First-principles data

compound & symmetry & method & result \\
\hline
CuHgSBr & Pmma & r2SCAN+rVV10 & average Bader charge of Cu 0.55 e; average Bader charge of Hg 0.58 e; average Bader charge of S -0.56 e; average Bader charge of Br -0.58 e \\
monoclinic Ba$_{8}$Zn$_{2}$In$_{3}$ & P2/m & r2SCAN & average Bader charge of Ba 0.90 e; average Bader charge of Zn -1.34 e; average Bader charge of In -1.50 e \\
monoclinic C$_{13}$H$_{12}$O$_{4}$ & P2$_{1}$ & r2SCAN+rVV10 & average Bader charge of C 0.25 e; average Bader charge of H 0.12 e; average Bader charge of O -1.15 e \\
orthorhombic Sc$_{3}$Mg$_{2}$Ir & Cmmm & r2SCAN & average Bader charge of Sc 1.29 e; average Bader charge of Ir -3.58 e \\
orthorhombic Ca$_{3}$Tl$_{2}$Pb & Cmmm & r2SCAN & average Bader charge of Ca 1.33 e; average Bader charge of Tl -1.24 e; average Bader charge of Pb -1.52 e \\
tetragonal Sr$_{2}$PdZn$_{4}$Si$_{3}$ & P-4m2 & r2SCAN & average Bader charge of Sr 1.38 e; average Bader charge of Pd -0.68 e; average Bader charge of Zn 0.04 e; average Bader charge of Si -0.75 e \\
monoclinic Au$_{5}$Sn$_{2}$Ge$_{2}$ & C2/m & r2SCAN & average Bader charge of Au -0.51 e; average Bader charge of Sn 0.74 e; average Bader charge of Ge 0.53 e \\
triclinic C$_{13}$H$_{16}$N$_{4}$O$_{7}$ & P-1 & r2SCAN+rVV10 & average Bader charge of C 0.73 e; average Bader charge of H 0.27 e; average Bader charge of O -1.23 e; average Bader charge of N -1.33 e \\